Calculated properties

MgBeO2 (space group I-42d, tetragonal) was studied in a fit to the RPA's screening (on r2SCAN's bands), where its range-separation parameter equals 1.44 Å⁻¹.

Within a fit to the RPA's screening (on r2SCAN's bands), BeAl4S7 (space group Cc, monoclinic) is found to have a range-separation parameter of 1.25 Å⁻¹.